[r2SCAN] Ti4Nb2GaAlH2 (space group C2): conventional cell volume = 275.6 Å³, number of formula units Z = 2
[PET-MAD-S 1.6+D3(BJ) (machine-learned potential)] HfTiI8 (space group P2): cell volume V = 386.1 Å³, number of atoms in the cell = 10
[r2SCAN] In2SeS2 (space group Cc): cell volume (Z = 4) = 558.6 Å³
[r²SCAN+rVV10] Tl2Sn2S3 (space group C2/c): volume of the conventional unit cell = 765.2 Å³, number of formula units Z = 4
[vdW-DF] HfTiSnPtSe8 (space group P2/m): unit cell volume (Z = 1) = 319.1 Å³
[PBEsol] HgZnSSe (space group P3m1): volume of the unit cell = 95.00 Å³, number of formula units Z = 1
[PBEsol] TiNbMo6 (space group P4/mmm): cell volume V (8 atoms) = 124.1 Å³
[PET-MAD-S 1.6 (machine-learned potential)] Cu2HgGeTe4 (space group Fmm2): cell volume V (32 atoms) = 920.4 Å³, volume per atom = 28.76 Å³
[PBEsol] RuCu3Al6 (space group P3m1): unit-cell volume = 148.0 Å³, number of atoms in the cell = 10, volume per atom = 14.80 Å³
[r2SCAN] Mg2Zn3O5 (space group C2): cell volume V = 236.0 Å³, number of atoms in the cell = 20
[MACE-MPA-0 (machine-learned potential)] Ti3SnO8 (space group R-3): unit-cell volume (hexagonal axes) = 369.0 Å³, number of atoms in the cell = 36, volume per atom = 10.25 Å³
[r2SCAN] RbLiZnTe2 (space group I-4m2): volume of the conventional unit cell = 299.1 Å³, number of formula units Z = 2